DFT results

With PBEsol, we obtain for TaNb2N3 (R32) (remark: doubtful: differences from other cells or methods may come from unequal k-meshes, smearings or other settings) a mean linear thermal expansion coefficient at 300 K of 4.166 10⁻⁶/K, a thermal expansion coefficient across the c axis at 300 K of 4.253 10⁻⁶/K, a thermal expansion coefficient along the c axis at 300 K of 3.990 10⁻⁶/K and a mean Grüneisen parameter at 300 K of 1.518.

Calculations on Li2BaSrP2 (Imm2) with PBEsol (remark: doubtful: differences from other cells or methods may come from unequal k-meshes, smearings or other settings) yield a mean linear thermal expansion coefficient at 300 K of 13.89 10⁻⁶/K and a mean Grüneisen parameter at 300 K of 1.147.

With r2SCAN, we obtain for wurtzite BeO (P63mc) (remark: doubtful: two programs disagree under PBEsol) a mean linear thermal expansion coefficient at 300 K of 4.565 10⁻⁶/K and a mean Grüneisen parameter at 300 K of 0.977. Measurements on BeO (P63mc) find a linear thermal expansion coefficient of 9 10⁻⁶/K (wurtzite, ceramic) and a Grüneisen parameter of 1.27 (bromellite, 298 K).